DFT results

- Cs2GaTiBr6 (space group Immm): r2SCAN+U+rVV10 volume of the unit cell (20 atoms) 674.8 Å³
- RaSrSTe (space group R3m): PET-MAD-S 1.6 (machine-learned potential) volume of the unit cell (hexagonal axes) 438.2 Å³, number of atoms in the cell 12
- K2HgAs6O15 (space group P3): r2SCAN+rVV10 volume of the unit cell 313.4 Å³, number of atoms in the cell 24, volume per atom 13.06 Å³
- SrCo2SiGe (space group I4mm): r2SCAN volume of the unit cell (10 atoms) 170.7 Å³
- Rh3AgGa2 (space group P4/mmm): r2SCAN volume of the unit cell 85.41 Å³, number of formula units Z 1, volume per atom 14.24 Å³
- HfV2H4 (space group I4_1/a): r2SCAN volume of the unit cell 226.8 Å³, number of atoms in the cell 28, volume per atom 8.100 Å³
- B2 RuTi: PBEsol volume of the unit cell (2 atoms) 28.24 Å³, volume per atom 14.12 Å³
- La3PdN (space group Pnma): r2SCAN volume of the unit cell (Z = 4) 498.6 Å³
- Hf2STe3 (space group C2/m): rev-vdW-DF2 volume of the unit cell 706.8 Å³, number of formula units Z 4, volume per atom 29.45 Å³
- HfTi2As (space group P4_2/n): PBEsol volume of the unit cell 549.4 Å³, number of formula units Z 8
- AlPt2Cu5 (space group C2/m): PBEsol volume of the unit cell (16 atoms) 202.5 Å³
- Cd2HfSnO6 (space group C2/m): SevenNet-0+D3(BJ) (machine-learned potential) volume of the unit cell 252.3 Å³, number of atoms in the cell 20, volume per atom 12.62 Å³
- CsCl-type CdO: r2SCAN volume of the unit cell 24.10 Å³, number of atoms in the cell 2
- V6GeSn (space group Pm-3): PBEsol volume of the unit cell 110.9 Å³, number of atoms in the cell 8
- RaTiN2 (space group P4/nmm): r2SCAN+rVV10 volume of the unit cell (8 atoms) 133.3 Å³
- WMoTe4 (space group P21/m): PBE+D3(BJ) volume of the unit cell 291.1 Å³, number of formula units Z 2
- K3MoI6 (space group Fm-3m): PBE volume of the unit cell (40 atoms) 1857 Å³, volume per atom 46.42 Å³
- Cs2SiF2Br2Cl2 (space group Fmmm): PBEsol volume of the unit cell (Z = 4) 1068 Å³
- Pb3O4 (space group Pbam): PET-MAD-S 1.6 (machine-learned potential) volume of the unit cell (14 atoms) 237.7 Å³
- rock-salt ScSb (space group Fm-3m): PBEsol volume of the unit cell (Z = 4) 196.6 Å³
- TiZnBi (space group I4/mmm): r2SCAN+D3(BJ)+SOC volume of the unit cell (12 atoms) 238.4 Å³, volume per atom 19.87 Å³
- CeNpBr6 (space group C2/m): r2SCAN+rVV10 volume of the unit cell 581.8 Å³, number of formula units Z 2
- LaLuO3 (space group P2_1/m): MACE-MPA-0 (machine-learned potential) volume of the unit cell 146.2 Å³, number of atoms in the cell 10
- Lu6Ni2Sn (space group Immm): PBEsol volume of the unit cell (36 atoms) 812.5 Å³
- Hg4S2SeTe (space group I-4): PET-MAD-S 1.6 (machine-learned potential) volume of the unit cell 466.6 Å³, number of atoms in the cell 16
- CdZnSSe (space group P3m1): r2SCAN volume of the unit cell 288.6 Å³, number of atoms in the cell 12, volume per atom 24.05 Å³
- WRuPtNi (space group I-4m2): optB86b-vdW volume of the unit cell 110.2 Å³, number of formula units Z 2
- Zr2Ag2Tl3Sn (space group Fmmm): HSE06 volume of the unit cell 690.3 Å³, number of formula units Z 4
- TiRh (space group Pmma): r2SCAN+SOC volume of the unit cell 176.6 Å³, number of atoms in the cell 12, volume per atom 14.72 Å³
- Mg8Al (space group I4/mmm): r2SCAN volume of the unit cell 392.2 Å³, number of atoms in the cell 18
- TaZrCN (space group R3m): PBE volume of the unit cell (hexagonal axes) 141.4 Å³, number of atoms in the cell 12, volume per atom 11.79 Å³
- half-Heusler MgCuBi (space group F-43m): PET-OMAD-S (machine-learned potential) volume of the unit cell (Z = 4) 254.0 Å³